formula & symmetry & system & method & remark & result \\
\hline
intermetallic Ba$_2$Pd$_2$Ag & C2/c & - & r²SCAN & - & reflectance (450 nm) 41 %; reflectance (550 nm) 42 %; reflectance (633 nm) 45 %; reflectance (650 nm) 45 % \\
Sc$_2$Cr$_4$Si$_3$C$_3$ & C2/c & - & r²SCAN & - & log moment slope with log volume 3.59; hydrostatic bulk modulus 140 GPa \\
copper gold oxide (CuAuO$_2$) & P6$_3$/mmc & - & GGA-PBEsol & - & net magnetic moment 0.22 μB/atom \\
ordered Cs$_{1.5}$K$_{0.5}$HgF$_4$ & P$\bar{3}$m1 & - & r²SCAN & - & energy above hull 88 meV/atom; cohesive energy 3.10 eV/atom; density 5.19 g/cm³; formation energy with spin-orbit coupling -2.320 eV/atom \\
magnesium gallium tin arsenide (MgGa$_2$SnAs$_4$) & I$\bar{4}$2m & As monovacancy (V$_\text{As}$), under the most favorable growth conditions for the defect & r²SCAN+rVV10 with HSE06 band edges & - & formation energy with Fermi level in mid gap 2.01 eV \\
intermetallic V$_2$CrCo & P4/mmm & neutral antisite Co on the Cr sublattice (Co$_\text{Cr}$), 32-atom supercell, elemental reference states & r²SCAN & doubtful & formation energy -0.34 eV \\
Al$_2$O$_3$–MgO glass (63.9 mol% Al$_2$O$_3$, 36.1 mol% MgO) & - & - & r²SCAN+rVV10 & a learned potential made the glass & Cahill-Pohl minimum thermal conductivity at 300 K 1.4 W/(m K); Cahill-Pohl minimum thermal conductivity at high temperature 1.8 W/(m K); longitudinal speed of sound 7.81 km/s; transverse speed of sound 4.29 km/s \\
Pb6S2TeSe3 & Cm & - & r²SCAN & - & highest zone-centre vibration of the computed cell 196.4 cm⁻¹; energy of mixing from Pb3STe2 and Pb3SSe2 in the P-3m1 structure 6.516 meV/atom \\
Ga$_4$BP$_4$Sb & R3m & - & PET-OMAD-S (machine-learned potential) & - & volume 19.7 Å³/atom \\
cesium cerium indium bromide (Cs$_2$CeInBr$_6$) & Pmmn & - & r²SCAN+U & - & quadrupole coupling size (In) 29.0 MHz; highest NQR line (In) 4.56 MHz \\
intermetallic Sc$_6$CoRh$_5$ & Cmmm & - & r²SCAN & - & site moments (Co) 1.32 μB \\
manganese cobalt germanide (Mn$_2$CoGe) & Imm2 & - & r²SCAN & - & percent change of axes for 1 percent of volume (a) 0.27; percent change of axes for 1 percent of volume (b) 0.36; percent change of axes for 1 percent of volume (c) 0.38 \\
α-terbium sesquisulfide & - & T = 600 K & r²SCAN & - & lattice thermal conductivity within one 100 nm grain (a) 0.99 W/(m K); lattice thermal conductivity within one 100 nm grain (b) 1.7 W/(m K); lattice thermal conductivity within one 100 nm grain (c) 0.86 W/(m K) \\
lanthanum nickel silicide (LaNi$_5$Si$_3$) & Cmcm & - & r²SCAN & - & unscreened plasma energy of free electrons 2.73 eV; least unscreened plasma energy over polarisations 2.34 eV; lowest plasmon 15.97 eV; plasmonic quality −ε1/ε2 at 633 nm 0.12; sunlight absorbed by an opaque piece 43 %; daylight through a 10 nm film 28 % \\
Li2MgBr4 & Cmmm & Li vacancy & r²SCAN with HSE06 band edges & further charges may be stable & zero phonon line (electron capture at charge 0) 4.41 eV; relaxation energy (electron capture at charge 0) 1.73 eV; mean phonon energy (electron capture at charge 0) 22 meV; lower bound on the Huang Rhys factor (electron capture at charge 0) 77.0; classical barrier to nonradiative capture (electron capture at charge 0) 1.03 eV; emission peak if radiative (electron capture at charge 0) 2.68 eV \\
thallium gold oxide (TlAuO$_2$) & R$\bar{3}$m & - & r²SCAN & - & density 11.01 g/cm³; energy above competing phases 43 meV/atom; cohesive energy 3.29 eV/atom; states at Fermi level 0.31 per eV per atom \\
CdGa4As4Se & R3m & +1% uniaxial strain along [11-20] & HSE06 & - & calculated smallest direct gap 1.119 eV; energy relative to the unstrained cell 0.726 meV/atom; uniaxial stress, positive in tension 0.955 GPa \\
Zr$_3$Si$_5$C$_8$ & P3m1 & As atom occupying a C lattice site (As$_\text{C}$) (site 5 of 8), 1 of 24 replaced & LDA & doubtful: the moment doesn't fit the electron count, so bands are partly filled on this k-mesh & net spin moment of the cell 0.885 μB; largest spin moment on one atom 0.176 μB \\
intermetallic CrFeRh$_2$ & I4/mmm & - & r²SCAN & - & volume 13.2 Å³/atom \\
zinc tin selenide (Zn$_2$SnSe$_4$) & I$\bar{4}$2m & Ti atom occupying a Sn lattice site (Ti$_\text{Sn}$), 1 of 5 replaced & HSE06 & - & substitution energy -1.69 eV \\
intermetallic V$_5$WMn$_6$ & Cmmm & - & r²SCAN+SOC & - & magnetic anisotropy constant 0.35 MJ/m³; spin magnetisation 0.16 T \\
LuOBr (lutetium oxide bromide) & R$\bar{3}$m & two-dimensional crystal, 2-layer stack & r²SCAN+D3(BJ) & - & cleavage energy 0.26 J/m2 \\
AgPdO2 & Pmmm & - & r²SCAN & - & states at the Fermi level per eV per atom of its element (Ag 4d) 0.39; states at the Fermi level per eV per atom of its element (Pd 4d) 0.37; states at the Fermi level per eV per atom of its element (O 2p) 0.33 \\
geikielite (magnesium metatitanate) & - & Ni atom occupying a Mg lattice site (Ni$_\text{Mg}$) & r²SCAN with HSE06 band edges & further charges may be stable & zero phonon line (electron capture at charge +1) 3.66 eV; relaxation energy (electron capture at charge +1) 0.93 eV; mean phonon energy (electron capture at charge +1) 73 meV; lower bound on the Huang Rhys factor (electron capture at charge +1) 12.7; classical barrier to nonradiative capture (electron capture at charge +1) 2.00 eV; emission peak if radiative (electron capture at charge +1) 2.73 eV \\
lanthanum gold oxide (LaAuO$_2$) & R$\bar{3}$m & under 12 GPa & GGA-PBEsol & without LO-TO splitting & highest zone-center phonon frequency 708 cm-1 \\
FeCo3Zn4 & P4/mmm & -3% biaxial strain in the (001) plane & PBEsol+DMFT & - & largest lasting moment of a d shell in the paramagnet 2.010 μB; largest instantaneous moment of a d shell 2.400 μB \\
Ca$_3$Be$_3$Te$_2$O$_{12}$ & Ia$\bar{3}$d & - & r²SCAN & - & volume 10.6 Å³/atom \\
Sr2MnSnO6 & P4/mmm & - & r²SCAN+U & - & electron mass (in the ab plane) 0.27 m_e \\
Mg4TeSe3 & I-42m & - & r²SCAN+rVV10 & - & shear modulus 16 GPa; Young's modulus 43 GPa \\
francium yttrium silver fluoride (Fr$_2$YAgF$_6$) & Fm$\bar{3}$m & - & r²SCAN shifted to the HSE06 gap & - & onset of direct absorption at 10 per μm 7.92 eV; direct absorption at 589 nm 0.00 per μm; efficiency of an ideal solar cell 0.5 μm thick by direct absorption 0.0 % \\
La$_2$H$_4$Po & R$\bar{3}$m & - & r²SCAN & - & electron density of states mass 4.4 m_e; effective density of conduction states at 300 K 2.3e+20 per cm³; distance to the next conduction band 0.73 eV; hole mass 1.5 m_e; hole density of states mass 3.4 m_e; effective density of valence states at 300 K 1.6e+20 per cm³ \\
La$_2$Sc$_4$Sb$_2$S & Cm & - & r²SCAN+D3(BJ) & - & density of states within about 0.2 eV of the Fermi level 0.858 states/eV per atom \\